Al4Ni15Pd (space group P4/mmm) by r2SCAN meta-GGA => plasma energy ħω_p 3.44 eV, rms Fermi velocity ⟨v_F²⟩^(1/2) 2.94 ×10⁵ m/s, product of electrical resistivity ρ and carrier mean free path λ 14.3 ×10⁻¹⁶ Ω m², min. plasma freq. 2.79 eV, plasma frequency along the direction where it is highest 3.72 eV, resistivity scaling figure of merit ρλ for the best axis 12.3 ×10⁻¹⁶ Ω m²
CrMoP2 (space group P63/mmc) by r2SCAN meta-GGA => plasma energy ħω_p 1.58 eV, rms Fermi velocity ⟨v_F²⟩^(1/2) 2.12 ×10⁵ m/s, product of electrical resistivity ρ and carrier mean free path λ 45.5 ×10⁻¹⁶ Ω m², min. plasma freq. 1.53 eV, plasma frequency along the direction where it is highest 1.61 eV, resistivity scaling figure of merit ρλ for the best axis 45.4 ×10⁻¹⁶ Ω m²
Y2Ga3Al2 (space group Cmcm) by r2SCAN meta-GGA => plasma energy ħω_p 3.75 eV, rms Fermi velocity ⟨v_F²⟩^(1/2) 4.54 ×10⁵ m/s, product of electrical resistivity ρ and carrier mean free path λ 16.5 ×10⁻¹⁶ Ω m², min. plasma freq. 2.33 eV, plasma frequency along the direction where it is highest 4.86 eV, resistivity scaling figure of merit ρλ for the best axis 10.1 ×10⁻¹⁶ Ω m²
Ca2Mg (space group Cmcm) by r2SCAN meta-GGA => plasma energy ħω_p 3.78 eV, rms Fermi velocity ⟨v_F²⟩^(1/2) 4.77 ×10⁵ m/s, product of electrical resistivity ρ and carrier mean free path λ 18.0 ×10⁻¹⁶ Ω m², min. plasma freq. 3.66 eV, plasma frequency along the direction where it is highest 3.85 eV, resistivity scaling figure of merit ρλ for the best axis 17.1 ×10⁻¹⁶ Ω m²
Au3In8Sr3 (space group C2/m) by r2SCAN meta-GGA => plasma energy ħω_p 3.64 eV, rms Fermi velocity ⟨v_F²⟩^(1/2) 6.37 ×10⁵ m/s, product of electrical resistivity ρ and carrier mean free path λ 24.7 ×10⁻¹⁶ Ω m², min. plasma freq. 3.14 eV, plasma frequency along the direction where it is highest 4.41 eV, resistivity scaling figure of merit ρλ for the best axis 17.4 ×10⁻¹⁶ Ω m²
F9NaPb2Rb3 (space group P-3m1) by r2SCAN meta-GGA => plasma energy ħω_p 1.25 eV, rms Fermi velocity ⟨v_F²⟩^(1/2) 2.29 ×10⁵ m/s, product of electrical resistivity ρ and carrier mean free path λ 73.4 ×10⁻¹⁶ Ω m², min. plasma freq. 0.36 eV, plasma frequency along the direction where it is highest 1.51 eV, resistivity scaling figure of merit ρλ for the best axis 50.5 ×10⁻¹⁶ Ω m²
IrNi7 (space group Fm-3m) by r2SCAN meta-GGA => plasma energy ħω_p 5.29 eV, rms Fermi velocity ⟨v_F²⟩^(1/2) 3.03 ×10⁵ m/s, product of electrical resistivity ρ and carrier mean free path λ 6.57 ×10⁻¹⁶ Ω m², degree of spin polarization of the current 11 %
Nb12IrSn3 (space group Pmmm) by r2SCAN meta-GGA => plasma energy ħω_p 2.28 eV, rms Fermi velocity ⟨v_F²⟩^(1/2) 2.09 ×10⁵ m/s, product of electrical resistivity ρ and carrier mean free path λ 21.8 ×10⁻¹⁶ Ω m², min. plasma freq. 2.07 eV, plasma frequency along the direction where it is highest 2.47 eV, resistivity scaling figure of merit ρλ for the best axis 18.6 ×10⁻¹⁶ Ω m²
AgAuZn (space group Cm) by r2SCAN meta-GGA => plasma energy ħω_p 8.47 eV, rms Fermi velocity ⟨v_F²⟩^(1/2) 12.8 ×10⁵ m/s, product of electrical resistivity ρ and carrier mean free path λ 9.00 ×10⁻¹⁶ Ω m², min. plasma freq. 8.01 eV, plasma frequency along the direction where it is highest 8.82 eV, resistivity scaling figure of merit ρλ for the best axis 8.34 ×10⁻¹⁶ Ω m²
AlBaSn3 (space group I4mm) by r2SCAN meta-GGA => plasma energy ħω_p 5.53 eV, rms Fermi velocity ⟨v_F²⟩^(1/2) 10.1 ×10⁵ m/s, product of electrical resistivity ρ and carrier mean free path λ 17.7 ×10⁻¹⁶ Ω m², min. plasma freq. 1.55 eV, plasma frequency along the direction where it is highest 6.69 eV, resistivity scaling figure of merit ρλ for the best axis 12.3 ×10⁻¹⁶ Ω m²
CrNbSSe4 (space group P21/m) by r²SCAN+rVV10 => plasma energy ħω_p 1.52 eV, rms Fermi velocity ⟨v_F²⟩^(1/2) 2.60 ×10⁵ m/s, product of electrical resistivity ρ and carrier mean free path λ 61.0 ×10⁻¹⁶ Ω m², min. plasma freq. 0.60 eV, plasma frequency along the direction where it is highest 2.31 eV, resistivity scaling figure of merit ρλ for the best axis 28.2 ×10⁻¹⁶ Ω m²
Y2Nb2C3 (space group C2/m) by r2SCAN meta-GGA => plasma energy ħω_p 3.14 eV, rms Fermi velocity ⟨v_F²⟩^(1/2) 3.81 ×10⁵ m/s, product of electrical resistivity ρ and carrier mean free path λ 20.5 ×10⁻¹⁶ Ω m², min. plasma freq. 2.05 eV, plasma frequency along the direction where it is highest 4.27 eV, resistivity scaling figure of merit ρλ for the best axis 11.1 ×10⁻¹⁶ Ω m²